DFT results

| Formula | Symmetry | Functional | Result |
|---|---|---|---|
| cubic CrRh3 | Pm-3m | PBEsol+DMFT | electronic specific-heat coefficient γ 36.244 mJ/(mol K²) |
| trigonal Cs3Ag2VCl9 | P-3m1 | r2SCAN+U+rVV10 | ΔE_hull 8 meV per atom; DOS at the Fermi level 0.15 per eV per atom; Sommerfeld constant without mass enhancement 5.4 mJ/(mol K²); density 4.07 g/cm3 |
| rhombohedral Ba6Ru2ON6 | R-3 | r²SCAN | heat capacity at 50 K and constant volume 125 J/(mol K); heat capacity at 100 K and constant volume 224 J/(mol K); heat capacity at 200 K and constant volume 302 J/(mol K); heat capacity at 298 K and constant volume 332 J/(mol K); heat capacity at 600 K and constant volume 362 J/(mol K); heat capacity at 1000 K and constant volume 369 J/(mol K) |
| Nb5Mo5Si6 | Cm | r²SCAN | ΔE_hull 60 meV per atom; crystal binding energy relative to isolated atoms 6.04 eV/atom; DOS at the Fermi level 0.57 per eV per atom; Sommerfeld constant without mass enhancement 21.8 mJ/(mol K²); density 7.67 g/cm3 |